Compound  Space group  Theory  Result
La2YTaO5Se2  Cmcm  HSE06  calculated electronic band gap 2.75 eV
trigonal AlNi4ZnZr2  No. 164  r2SCAN  bulk modulus K 159 GPa